Simulation summary

HfNb15 (Pm-3m); r²SCAN; mean Bader basin volume (Hf) 16.6 Å³; mean Bader basin volume (Nb) 18.4 Å³
BaCdSbI (R-3m); r2SCAN+rVV10; mean Bader basin volume (Ba) 29.0 Å³; mean Bader basin volume (Cd) 25.4 Å³; mean Bader basin volume (Sb) 42.1 Å³; mean Bader basin volume (I) 56.6 Å³
monoclinic ordered Ta2.5Nb2.5W (C2/m, No. 12); r²SCAN; mean Bader basin volume (Ta) 17.6 Å³; mean Bader basin volume (Nb) 16.3 Å³; mean Bader basin volume (W) 20.9 Å³
hexagonal Ho5Si3B (P63/mcm, No. 193); r²SCAN; mean Bader basin volume (Ho) 17.1 Å³; mean Bader basin volume (Si) 30.8 Å³; mean Bader basin volume (B) 18.2 Å³
tetragonal WMo8 (I4/mmm, No. 139); r²SCAN; mean Bader basin volume (W) 16.8 Å³; mean Bader basin volume (Mo) 15.5 Å³
monoclinic RaYb2F8 (C2/m, No. 12); r²SCAN; mean Bader basin volume (Ra) 25.6 Å³; mean Bader basin volume (Yb) 11.5 Å³; mean Bader basin volume (F) 13.2 Å³
K3Pr(PO4)2 (P21/m); r²SCAN; mean Bader basin volume (K) 18.2 Å³; mean Bader basin volume (Pr) 16.8 Å³; mean Bader basin volume (P) 2.8 Å³; mean Bader basin volume (O) 15.7 Å³
monoclinic Sc4V2Zn3C3 (C2/c, No. 15); r²SCAN; mean Bader basin volume (Sc) 10.9 Å³; mean Bader basin volume (V) 10.5 Å³; mean Bader basin volume (Zn) 22.9 Å³; mean Bader basin volume (C) 14.8 Å³
orthorhombic PdCu2Zn2 (Immm, No. 71); r²SCAN; mean Bader basin volume (Pd) 16.8 Å³; mean Bader basin volume (Cu) 12.2 Å³; mean Bader basin volume (Zn) 11.9 Å³
tetragonal HfZr2P2 (P4/mbm, No. 127); r²SCAN; mean Bader basin volume (Hf) 17.6 Å³; mean Bader basin volume (Zr) 14.6 Å³; mean Bader basin volume (P) 20.7 Å³
tetragonal CuCo2O4 (I41/amd, No. 141); r2SCAN+U; mean Bader basin volume (Cu) 10.2 Å³; mean Bader basin volume (Co) 7.1 Å³; mean Bader basin volume (O) 10.0 Å³
orthorhombic Eu2InSbO7 (Imma, No. 74); r²SCAN; mean Bader basin volume (Eu) 15.2 Å³; mean Bader basin volume (In) 11.8 Å³; mean Bader basin volume (Sb) 9.0 Å³; mean Bader basin volume (O) 13.6 Å³
orthorhombic HfPd2Zn (Pmmn, No. 59); r²SCAN; mean Bader basin volume (Hf) 12.9 Å³; mean Bader basin volume (Pd) 18.5 Å³; mean Bader basin volume (Zn) 13.2 Å³
monoclinic ScPt2Ga2 (P21/m, No. 11); r²SCAN; mean Bader basin volume (Sc) 10.9 Å³; mean Bader basin volume (Pt) 23.7 Å³; mean Bader basin volume (Ga) 14.3 Å³
cubic CmO2 (Fm-3m, No. 225); r²SCAN; mean Bader basin volume (Cm) 15.0 Å³; mean Bader basin volume (O) 12.4 Å³
tetragonal SrCoAl6 (P4/mmm, No. 123); r²SCAN; mean Bader basin volume (Sr) 18.9 Å³; mean Bader basin volume (Co) 29.2 Å³; mean Bader basin volume (Al) 17.2 Å³
cubic ordered ZnSe0.25S0.75 (P-43m, No. 215); r²SCAN; mean Bader basin volume (Zn) 13.5 Å³; mean Bader basin volume (Se) 29.5 Å³; mean Bader basin volume (S) 26.4 Å³
triclinic VTc2Se4 (P1, No. 1); r²SCAN; mean Bader basin volume (V) 9.4 Å³; mean Bader basin volume (Tc) 14.1 Å³; mean Bader basin volume (Se) 27.5 Å³
orthorhombic FrK4Cl5 (Immm, No. 71); r2SCAN+rVV10; mean Bader basin volume (Fr) 41.8 Å³; mean Bader basin volume (K) 22.3 Å³; mean Bader basin volume (Cl) 40.0 Å³
orthorhombic CaAu3Zn2 (Cmcm, No. 63); r²SCAN; mean Bader basin volume (Ca) 15.4 Å³; mean Bader basin volume (Au) 25.4 Å³; mean Bader basin volume (Zn) 14.4 Å³
BaRh2Si2 (I4/mmm); r²SCAN; mean Bader basin volume (Ba) 26.1 Å³; mean Bader basin volume (Rh) 20.6 Å³; mean Bader basin volume (Si) 17.9 Å³
monoclinic V2Co3Pt4 (C2/m, No. 12); r²SCAN; mean Bader basin volume (V) 9.2 Å³; mean Bader basin volume (Co) 10.8 Å³; mean Bader basin volume (Pt) 17.4 Å³
Ge3TeSe2 (P21/m); r2SCAN+rVV10; mean Bader basin volume (Ge) 20.2 Å³; mean Bader basin volume (Te) 32.6 Å³; mean Bader basin volume (Se) 27.8 Å³
rhombohedral Ba14Sn3As12 (R3, No. 146); r2SCAN+rVV10; mean Bader basin volume (Ba) 28.9 Å³; mean Bader basin volume (Sn) 28.0 Å³; mean Bader basin volume (As) 40.5 Å³